With r2SCAN meta-GGA, we obtain for VFe2 [I4/mmm] a formation energy per atom of -0.13 eV/atom.
Calculations on Pb2TiO4 [Cmc21] (spin-paired calculation) with r²SCAN+U+rVV10 yield a formation energy per atom of -2.14 eV/atom.
With RPA@PBEsol, we obtain for V3Al [Pm-3n] (remark: doubtful: it includes the strain energy of another functional's geometry) a formation energy per atom of -0.14 eV/atom.
With r²SCAN+rVV10, we obtain for NaBaH [P4/nmm] a formation energy per atom of -0.33 eV/atom.
With r²SCAN+rVV10, we obtain for NbV2Se4S2 [P3m1] a formation energy per atom of -0.97 eV/atom.
With r²SCAN+rVV10, we obtain for Tl3Ac2BiS6 [C2/m] a formation energy per atom of -1.31 eV/atom.
Calculations on TlSnSbBr6 [P312] with r2SCAN meta-GGA yield a formation energy per atom of -0.91 eV/atom.
With r2SCAN meta-GGA, we obtain for PdCu6Ga [P-6m2] a formation energy per atom of -0.10 eV/atom.
Calculations on NaCaAcCl6 [P-31c] with r²SCAN+rVV10 yield a formation energy per atom of -2.63 eV/atom.
With r2SCAN meta-GGA, we obtain for ZrRu2Sn [Fm-3m] a formation energy per atom of -0.66 eV/atom.
Calculations on L21 Au2TiIn with DFT (PBEsol) yield a formation energy per atom of -0.33 eV/atom.
Calculations on tantalum(V) chloride (TaCl5) [C2/m] with rev-vdW-DF2 yield a formation energy per atom of -1.52 eV/atom. Experimentally, it has a formation enthalpy of -859.8 kJ/mol (298 K).
With MACE-MPA-0 (machine-learned potential), we obtain for Ge9Si [I-4] a formation energy per atom of 0.00 eV/atom.
Calculations on cobalt diphosphide (CoP2) [Pnnm] with r2SCAN meta-GGA yield a formation energy per atom of -0.48 eV/atom.
Calculations on Sr3Cr2O6 [I4/mmm] with DFT (PBEsol) yield a formation energy per atom of -2.48 eV/atom.
Calculations on ZrRhP [F-43m] with MS0 yield a formation energy per atom of -1.08 eV/atom.
With r2SCAN meta-GGA, we obtain for Fe2CoPt6 [Fmmm] a formation energy per atom of -0.29 eV/atom.
With r2SCAN meta-GGA, we obtain for La6RhZn5 [Immm] a formation energy per atom of -0.40 eV/atom.
With r2SCAN meta-GGA, we obtain for CsYBeF6 [P21/m] a formation energy per atom of -3.89 eV/atom.
With r2SCAN meta-GGA, we obtain for Ca3Mg4Au4 [Immm] a formation energy per atom of -0.67 eV/atom.
With optB88-vdW, we obtain for Pt2NiIrAl6 [P3m1] (remark: doubtful: it includes the strain energy of another functional's geometry) a formation energy per atom of -0.89 eV/atom.
Calculations on ZrBi [P213] with r²SCAN+rVV10+SOC (remark: doubtful: it includes the strain energy of another functional's geometry) yield a formation energy per atom of -0.48 eV/atom.
With r²SCAN0, we obtain for Cs2KBa2W2O8(AsO4) [P-1] a formation energy per atom of -2.44 eV/atom.
With optPBE-vdW, we obtain for Ti5TaAl2C4 [P-3m1] a formation energy per atom of -0.84 eV/atom.